DFT results

At the PBEsol level, Hf₅ZrGa₃N₃ [#8] shows a unit cell volume of 366.5 Å³ and a number of atoms in the cell of 24. At the r2SCAN level, CoNi₉Ge₂ [#123] shows a cell volume of 131.0 Å³ and a number of formula units Z of 1.